Simulation summary

AlGaAc2O6 (112) surface [P4/mmm, #123]
functional: r2SCAN meta-GGA
surface energy: 1.5 J/m²

2H-vanadium ditelluride, on the lattice of MoTe2
functional: HSE03
computed band gap: 0.5 eV

Pt8Co2MnFe [P-31m, #162]
functional: r2SCAN meta-GGA
volume: 14 Å³ per atom

Ba3MgPtO6 [R-3c], at 600 K
functional: r2SCAN meta-GGA
frequency below which heat is carried in 100 nm grains (50%): 66 cm-1
frequency below which heat is carried in 100 nm grains (90%): 198 cm-1

In6Se5S [P3m1, #156], point defect Cd_In (site 2 of 6), 1 in 18
functional: DD-RSH-CAM
remark: doubtful
net spin moment of the cell: 1 μB

OsV5 [Cmmm, #65]
functional: DFT (PBEsol)
bulk modulus: 240 GPa

IrFe5Si2 [P-4m2, #115]
functional: r2SCAN meta-GGA
resistivity times mean free path along worst axis: 9.94 ×10⁻¹⁶ Ω m²
spin polarisation of current: 48 %

orthorhombic SRO (001) surface
functional: r2SCAN meta-GGA
surface energy: 1.4 J/m²

AsTeSe4 [C2/m, #12]
functional: r²SCAN+rVV10
volume: 25 Å³ per atom

GaLaBa2Se5 [Cmc21, #36]
functional: r²SCAN+rVV10
electron density of states mass: 0.33 m_e
effective density of conduction states at 300 K: 4.8e+18 per cm³
distance to the next conduction band: 0.47 eV
hole mass: 0.85 m_e
hole density of states mass: 1.3 m_e
effective density of valence states at 300 K: 3.8e+19 per cm³

Bi2Ti6N [P-3m1, #164]
functional: r2SCAN meta-GGA
density of states within about 0.2 eV of the Fermi level: 0.962 states/eV per atom

BiSb3Te6 [R-3m, #166], point defect Te_Sb
functional: r²SCAN+rVV10 with HSE06 band edges
remark: further charges may be stable
zero phonon line (hole capture at charge -1): 0.36 eV
relaxation energy (hole capture at charge -1): 0.11 eV
mean phonon energy (hole capture at charge -1): 11 meV
lower bound on the Huang Rhys factor (hole capture at charge -1): 10.5
classical barrier to nonradiative capture (hole capture at charge -1): 0.13 eV
emission peak if radiative (hole capture at charge -1): 0.25 eV

Ga3Mn4Sc2C3 [C2/c, #15]
functional: r2SCAN meta-GGA
plasma frequency: 1.94 eV
rms Fermi velocity: 2.44 ×10⁵ m/s
resistivity times mean free path: 35.5 ×10⁻¹⁶ Ω m²
lowest plasma frequency: 0.98 eV
highest plasma frequency: 2.40 eV
resistivity times mean free path along best axis: 25.5 ×10⁻¹⁶ Ω m²

Sn3S5Se [P31m, #157]
functional: HSE06+D3(BJ)
elastic constant C13: 16.00 GPa
elastic constant C33: 39.15 GPa
elastic constant C44: 13.49 GPa
Poisson's ratio (Hill average): 0.238

Mg3CuTi4N8 [P1]
functional: PET-MAD-S 1.6 (machine-learned potential)
shear modulus (Hill average): 81.72 GPa
Young's modulus (Hill average): 210.3 GPa
Poisson's ratio (Hill average): 0.287
longitudinal speed of sound in a polycrystal: 8.224 km/s
transverse speed of sound in a polycrystal: 4.495 km/s
elastic Debye temperature: 665.3 K

Pb6S5 [C2/m, #12]
functional: HSE06 hybrid DFT
density of states within about 0.4 eV of the Fermi level: 0.130 states/eV per atom